Simulation summary

Calculations on MoWP2Br2 (P3m1, #156) with rev-vdW-DF2 yield a unit cell volume of 114.3 Å³ and a number of atoms in the cell of 6.

Calculations on molybdenum dinitride (Fd-3m, #227) with r²SCAN yield a unit cell volume of 608.4 Å³ and a number of atoms in the cell of 24.

Calculations on IrCs2Cl5F (I4mm, #107) with r2SCAN+rVV10 yield a unit cell volume of 503.3 Å³, a number of atoms in the cell of 18 and a volume per atom of 27.96 Å³.

With CHGNet 0.3.0 (machine-learned potential), we obtain for caesium auride (Pm-3m, #221) a unit cell volume (Z = 1) of 85.84 Å³.